First-principles data

orthorhombic K2LiCrSe4 [Fddd, orthorhombic] by r2SCAN+rVV10 -> net moment 0.12 μB per atom
monoclinic NiAlF6 [C2/m, monoclinic] by rVV10 -> net moment 0.12 μB per atom
orthorhombic Ni14CuAl [Amm2, orthorhombic] by DFT (r2SCAN) -> net moment 0.55 μB per atom
Ta3Mo5 [Immm] by DFT (r2SCAN) -> net moment 0.00 μB per atom
orthorhombic LaFeSe3 [Pnma, orthorhombic] by DFT (r2SCAN) -> net moment 0.64 μB per atom
rhombohedral Co3Ni [R-3m, rhombohedral], (0001) in-plane biaxial strain of -1.5% by DFT-LDA -> net moment 1.29 μB per atom
trigonal CsPuVCl6 [P312, trigonal] by r2SCAN+U -> net moment 0.00 μB per atom
tetragonal CrFePd14 [P4/mmm, tetragonal] by DFT (r2SCAN) -> net moment 0.21 μB per atom
tetragonal Cs2FeF5 [P4/mmm, tetragonal], constrained to the Rb2FeF5 lattice by hybrid DFT (HSE06) -> net moment 0.00 μB per atom
tetragonal Pr2Mn3CoGe4 [P-4m2, tetragonal] by DFT (r2SCAN) (remark: 4f moments left out) -> net moment 0.45 μB per atom
tetragonal Ba2CoZn4 [I4/mmm, tetragonal] by DFT (r2SCAN) -> net moment 0.00 μB per atom
orthorhombic HfVFe [Amm2, orthorhombic] by DFT (r2SCAN) -> net moment 0.27 μB per atom